Computed values

Formula	Space group	measured	Functional	Strongest infrared line [cm-1]	Strongest infrared line's intensity [km/mol]	Total infrared intensity [km/mol]	Highest polar longitudinal frequency [cm-1]
Ag2CuP4O12	C2/c	-	r2SCAN and HSE06	891	2731	13597	1310
KCdN$_3$O$_6$	R3, No. 146	-	r2SCAN	1297	1509	3198	1396
magnesium niobate	Pbcn, No. 60	-	r2SCAN	526	1261	11215	905
alunite (KAl$_3$S$_2$O$_{14}$H$_6$)	-	-	r2SCAN	1076	4233	17821	3677
MgAs$_2$Se$_4$	R$\bar{3}$m, No. 166	-	r2SCAN+rVV10 and r2SCAN	60	3241	5733	310
α-Zn$_2$BaAs$_2$	Pnma, No. 62	-	r2SCAN	177	188	1395	229
AgSi$_2$BO$_6$	C2/c, No. 15	-	r2SCAN	978	1834	8726	1228
BaMn$_2$P$_2$O$_8$	R$\bar{3}$, No. 148	-	r2SCAN+U and HSE06	938	3894	8522	1175
Ga5P3Se2S	Pmm2	-	r2SCAN	359	608	3146	420
barium hexafluoroarsenate	P1, No. 1	-	r2SCAN+rVV10 and r2SCAN	673	325	2837	784
La3OsO7	Cmcm	-	r2SCAN and HSE06	251	1893	13125	693
MgCa$_2$Sb$_2$	Cmc2$_1$, No. 36	-	r2SCAN+rVV10 and r2SCAN	158	421	1570	290
AlInZnO$_4$	Cmcm, No. 63	-	r2SCAN	618	754	4420	864
cubic Y$_3$KF$_{10}$	-	-	r2SCAN	296	980	4157	556
AgBS$_2$	C2/c, No. 15	-	r2SCAN+rVV10 and r2SCAN	634	834	1246	723
SnScO$_2$F	P4mm, No. 99	-	r2SCAN	287	1884	4456	653
SiSeS	Ima2, No. 46	-	r2SCAN+rVV10 and r2SCAN	451	629	1044	592
GaFeSr$_2$O$_5$	Cmc2$_1$, No. 36	-	r2SCAN+U and HSE06	282	867	5867	695
c-boron nitride	-	zone-centre LO phonon 1306 cm⁻¹ (cubic, 298 K, Raman scattering)	r2SCAN	1044	1884	1884	1302
BaCe2MnS5	I4/mcm	-	r2SCAN and PBEsol+U	128	1601	4576	400
SrPdF5	C2/c	-	r2SCAN and HSE06	564	594	1894	655
Mn$_2$BaO$_3$	Immm, No. 71	-	r2SCAN+U and HSE06	224	914	3750	581
AlInZnS$_4$	I$\bar{4}$, No. 82	-	r2SCAN	446	679	2491	475
Ca2Ru3O8	C2/m	-	r2SCAN and HSE06	532	2045	12833	708